DFT results

formula  space group  case  method  remark  result  experiment
GaAs  -  (O_As–O_As) defect complex  HSE06  the host may rearrange around O_As–O_As(0)  transition level above valence band (+2/0) 0.26 eV; transition level below conduction band (+2/0) 1.08 eV  -
ScSiSe3  R-3, #148  electron self-trapping  r²SCAN+rVV10  no self-trapped carrier was found  trapping energy 0.00 eV  -
Hf2Na5F13  C2/m, #12  O_F defect, Wyckoff position 2d (0, 0.5, 0.5), growth conditions most favorable for the defect  r²SCAN with HSE06 band edges  -  formation energy with Fermi level at valence band top (charge -1) 5.50 eV  -
BaTe(100) (Fm-3m) on a BaS3(001) (P-42_1m) substrate  -  -  r²SCAN+rVV10 with HSE06 band edges  -  valence offset (film less substrate) 1.94 eV; conduction offset (film less substrate) 1.53 eV  -
rhombohedral TiBaO3  -  -  r²SCAN  -  calculated least direct gap 3.24 eV  TiBaO3 (P4mm): smallest direct gap = 3.05 eV (298 K, optical absorption)
La(111) on KBr(110) (rock salt structure)  -  -  r²SCAN+rVV10 with HSE06 band edges  -  electron barrier 1.14 eV  -
MgCN2  R-3m  Zn on Mg's site, in the growth that favours it most  r²SCAN with HSE06 band edges  -  formation energy with Fermi level in mid gap 1.75 eV  -
TaScNi2O6  R3, #146  -  r²SCAN+U  -  bulk over shear modulus 2.29; longitudinal sound speed 6.73 km/s; transverse sound speed 3.53 km/s; mean sound speed 3.95 km/s; Debye temperature 531 K; minimum lattice thermal conductivity 1.6 W/(m K)  -
MoSi2/Si(001) metal-semiconductor junction, with interfacial Hf  -  -  r²SCAN with HSE06 band edges  this method failed its lab check  electron barrier 0.52 eV; hole barrier 0.59 eV  -
sodalite-type Mg4P6N12S  -  V_S defect  DD-RSH-CAM  further charges may be stable  transition level above valence band (+2/+1) 3.23 eV; transition level below conduction band (+2/+1) 4.33 eV; transition level above valence band (+1/0) 3.77 eV; transition level below conduction band (+1/0) 3.79 eV; transition level above valence band (0/-1) 6.37 eV; transition level below conduction band (0/-1) 1.19 eV  -
Al4AgNiCo2  Cmmm, #65  -  r²SCAN  -  density of states within about 0.2 eV of the Fermi level 0.455 states/eV per atom  -
AlCr2B2 MAB phase  -  -  r²SCAN  -  volume 9 Å³ per atom  -
P-3m1 BaMg2Bi2(10-11) on P-4m2 AlInP2(100) [zincblende (110)]  -  -  r²SCAN+rVV10 with HSE06 band edges  -  valence offset (film less substrate) 1.38 eV; conduction offset (film less substrate) -0.24 eV  -
OsO2F4  P6_1, #169  (0001) in-plane biaxial strain of +1.5%, no out-of-plane cell relaxation  LDA  -  electron effective mass 2.74 electron masses  -
CrW2TiN4  P3m1, #156  4% unlike-species pairs, P3m1 ordering  PBEsol  -  density of states within about 0.4 eV of the Fermi level 0.618 states/eV per atom; spin polarisation near the Fermi level 4.38 %; largest spin moment on one atom 0.231 μB; energy relative to the P3m1 order with 9% unlike pairs 27.99 meV/atom  -
Rb2GeSeTe  P2_1/m, #11  -  PBEsol  -  formation energy -0.7 eV per atom  -